Calculated properties

Task: estimate the PBEsol+DMFT result for Mo6N (space group P-31m).
Answer: electronic heat capacity coefficient γ 14.917 mJ/(mol K²)

Task: estimate the r²SCAN result for K3Sr(BO3)2 (space group P-3m1).
Answer: energy above hull 37 meV/atom, cohesive energy 5.18 eV/atom, states at Fermi level 0.41 per eV per atom, unenhanced Sommerfeld coefficient 11.8 mJ/(mol K²) and density 2.74 g/cm³

Task: estimate the r2SCAN, harmonic result for Fe3Ni13 (space group P4/mmm).
Answer: ratio of the lowest phonon gap's upper edge to its lower (1 if there is no gap) by r2SCAN 1, zero-point energy by r2SCAN 39.2 meV per atom and vibrational entropy at 298 K by r2SCAN 424 J/(mol K)

Q: What does r²SCAN give for AgMnSnS4 (space group Imma)?
A: The vibrational entropy (50 K) is 26.6 J/(mol K), the vibrational entropy (100 K) is 74.9 J/(mol K), the vibrational entropy (200 K) is 160.3 J/(mol K), the vibrational entropy (298 K) is 221.2 J/(mol K), the vibrational entropy (600 K) is 337.4 J/(mol K) and the vibrational entropy (1000 K) is 425.6 J/(mol K).

Task: estimate the r²SCAN result for Ti6O2N (space group Pnnm).
Answer: energy above hull 11 meV/atom, cohesive energy 6.08 eV/atom, states at Fermi level 0.45 per eV per atom, unenhanced Sommerfeld coefficient 9.63 mJ/(mol K²) and density 5.07 g/cm³

Q: What does PBEsol+DMFT give for the (101) GdCo2B2 surface (space group I4/mmm) (d_slab = 9.9 Å)?
A: The electronic heat capacity coefficient γ is 5.545 mJ/(mol K²).

Task: estimate the r²SCAN result for Zr2NiZn6 (space group P-3m1).
Answer: energy above hull 58 meV/atom, cohesive energy 3.04 eV/atom, states at Fermi level 0.50 per eV per atom, unenhanced Sommerfeld coefficient 10.71 mJ/(mol K²) and density 7.59 g/cm³

Q: What does r2SCAN+rVV10 give for amorphous Ta2O5-TiO2-SiO2 (molar ratio 61.3:22.6:16.1) (remark: a learned potential made the glass)?
A: The vibrational entropy at 300 K is 2.35 k_B per atom and the zero-point energy is 75.1 meV/atom.

Q: What does r²SCAN give for CoNiGe2 (space group Pmc21)?
A: The energy above hull is 4 meV/atom, the cohesive energy is 4.46 eV/atom, the states at Fermi level is 0.23 per eV per atom, the unenhanced Sommerfeld coefficient is 2.16 mJ/(mol K²) and the density is 8.33 g/cm³.

Task: estimate the PBEsol+DMFT result for RhB (space group I41md).
Answer: electronic heat capacity coefficient γ 1.608 mJ/(mol K²)

Q: What does r²SCAN give for Pd2HfIn (space group Fm-3m)?
A: The energy above hull is 0.0 meV/atom, the cohesive energy is 4.97 eV/atom, the states at Fermi level is 0.55 per eV per atom, the unenhanced Sommerfeld coefficient is 5.16 mJ/(mol K²), the density is 11.99 g/cm³ and the formation energy with spin-orbit coupling is -0.731 eV/atom.

Q: What does r2SCAN+U give for Ni3TeO8 (space group P2)?
A: The vibrational entropy (50 K) is 6 J/(mol K), the vibrational entropy (100 K) is 34 J/(mol K), the vibrational entropy (200 K) is 113 J/(mol K), the vibrational entropy (298 K) is 191 J/(mol K), the vibrational entropy (600 K) is 366 J/(mol K) and the vibrational entropy (1000 K) is 511 J/(mol K).

Task: estimate the r²SCAN result for ZnGa2AlAs4 (space group I-42m).
Answer: energy above hull 64 meV/atom, cohesive energy 3.15 eV/atom, states at Fermi level 0.33 per eV per atom, unenhanced Sommerfeld coefficient 6.16 mJ/(mol K²) and density 4.87 g/cm³

Q: What does r²SCAN give for Li2ZnGa (space group F-43m)?
A: The energy above hull is 0.0 meV/atom, the cohesive energy is 2.20 eV/atom, the states at Fermi level is 0.22 per eV per atom, the unenhanced Sommerfeld coefficient is 2.12 mJ/(mol K²) and the density is 4.35 g/cm³.

Task: estimate the r²SCAN result for MnAuS2 (space group R-3m).
Answer: energy above hull 12 meV/atom, cohesive energy 3.75 eV/atom, states at Fermi level 0.34 per eV per atom, unenhanced Sommerfeld coefficient 3.24 mJ/(mol K²), density 6.53 g/cm³ and formation energy with spin-orbit coupling -0.603 eV/atom

Task: estimate the r²SCAN result for ScHfRu2 (space group Fm-3m).
Answer: energy above hull 0.0 meV/atom, cohesive energy 6.51 eV/atom, states at Fermi level 0.43 per eV per atom, unenhanced Sommerfeld coefficient 4.04 mJ/(mol K²), density 10.71 g/cm³ and formation energy with spin-orbit coupling -0.766 eV/atom

Task: estimate the PBEsol+DMFT result for La3CoSn (space group Pm-3m) (biaxial ε∥ = +0.8%, (111) plane).
Answer: electronic heat capacity coefficient γ 9.525 mJ/(mol K²)

Q: What does PBEsol+DMFT give for IrCo8 (space group I4/mmm) (at 4 GPa)?
A: The electronic heat capacity coefficient γ is 79.722 mJ/(mol K²).

Task: estimate the PBEsol+DMFT result for FePdAl2 (space group P4/mmm).
Answer: electronic heat capacity coefficient γ 2.536 mJ/(mol K²)

Q: What does r²SCAN give for NiZnSi (space group Pnma)?
A: The energy above hull is 84 meV/atom, the cohesive energy is 3.86 eV/atom, the states at Fermi level is 0.28 per eV per atom, the unenhanced Sommerfeld coefficient is 1.98 mJ/(mol K²) and the density is 6.71 g/cm³.

Task: estimate the PBEsol+DMFT result for Ni3Sn2Sb2 (space group Cm).
Answer: electronic heat capacity coefficient γ 7.903 mJ/(mol K²)

Task: estimate the r2SCAN+U result for CuNiCoO4 (space group C2/m).
Answer: energy above hull 31 meV/atom, states at Fermi level 0.19 per eV per atom, unenhanced Sommerfeld coefficient 3.08 mJ/(mol K²) and density 6.08 g/cm³

Task: estimate the r²SCAN result for MnNiPd3 (space group Cmcm).
Answer: energy above hull 47 meV/atom, cohesive energy 4.28 eV/atom, states at Fermi level 0.58 per eV per atom, unenhanced Sommerfeld coefficient 6.90 mJ/(mol K²) and density 10.26 g/cm³

Q: What does r²SCAN give for La3InCrS7 (space group P1)?
A: The vibrational entropy (50 K) is 48 J/(mol K), the vibrational entropy (100 K) is 139 J/(mol K), the vibrational entropy (200 K) is 293 J/(mol K), the vibrational entropy (298 K) is 400 J/(mol K), the vibrational entropy (600 K) is 601 J/(mol K) and the vibrational entropy (1000 K) is 751 J/(mol K).